Formula	Symmetry	Method	Result
CrInO<sub>8</sub>ScW	P3m1, trigonal	N12	absorption edge at α = 10 μm⁻¹ 2.477 eV; reflectivity R(λ = 589 nm) 17.85 %; optical constant n at 589 nm 2.463; imaginary part of the refractive index at 589 nm 0.000; optical constant n at 193 nm 1.924; imaginary part of the refractive index at 193 nm 1.638
YP<sub>5</sub> (yttrium pentaphosphide)	P2<sub>1</sub>/m, monoclinic	HSE06	computed smallest valence-to-conduction band separation at the same k-point 1.37 eV; computed energy gap including spin-orbit interaction 0.70 eV